Computed values

r2SCAN+U+rVV10 run on monoclinic MnGeCl₄ (space group C2/m) finished: hole density-of-states effective mass = 3.2 m_e, effective density of states in the valence band at room temperature = 1.4e+20 cm^-3, VB1–VB2 splitting in the spin channel of the VBM = 0.03 eV
r2SCAN+rVV10 run on monoclinic Bi₂O₆C₄ (space group C2/m) finished: hole density-of-states effective mass = 1.6 m_e, effective density of states in the valence band at room temperature = 5e+19 cm^-3, splitting of the top two valence bands = 0.65 eV
r2SCAN+rVV10 run on monoclinic Sn₂Cl₃F (space group C2/m) finished: hole density-of-states effective mass = 5.0 m_e, effective density of states in the valence band at room temperature = 2.8e+20 cm^-3, splitting of the top two valence bands = 0.02 eV
HSE06 run on orthorhombic CaIrO₃ (calcium iridate) (space group Cmcm) finished: hole density-of-states effective mass = 5.1 m_e, effective density of states in the valence band at room temperature = 2.9e+20 cm^-3
r2SCAN+rVV10 run on Rb(O2)F2 (space group P-1) finished: hole density-of-states effective mass = 25 m_e, effective density of states in the valence band at room temperature = 3.1e+21 cm^-3, VB1–VB2 splitting in the spin channel of the VBM = 0.00 eV
r2SCAN+rVV10 run on monoclinic C₈H₂₀Br₄N₂Pb (space group P2₁/c) finished: hole density-of-states effective mass = 1.0 m_e, effective density of states in the valence band at room temperature = 2.6e+19 cm^-3, splitting of the top two valence bands = 0.78 eV
r2SCAN+rVV10 run on USnS4 (space group C2/m) finished: hole density-of-states effective mass = 2.4 m_e, effective density of states in the valence band at room temperature = 9.2e+19 cm^-3, splitting of the top two valence bands = 0.97 eV
r2SCAN+rVV10 run on monoclinic UGeSe₄ (space group P2/m) finished: hole density-of-states effective mass = 4.5 m_e, effective density of states in the valence band at room temperature = 2.4e+20 cm^-3, splitting of the top two valence bands = 0.59 eV
r2SCAN+rVV10 run on orthorhombic SnCdSBr₂ (space group Cmcm) finished: hole density-of-states effective mass = 3.1 m_e, effective density of states in the valence band at room temperature = 1.4e+20 cm^-3, splitting of the top two valence bands = 0.00 eV
r2SCAN+U+rVV10 run on monoclinic V₂Br₃Cl (space group C2/m) finished: hole density-of-states effective mass = 5.8 m_e, effective density of states in the valence band at room temperature = 3.5e+20 cm^-3, VB1–VB2 splitting in the spin channel of the VBM = 0.02 eV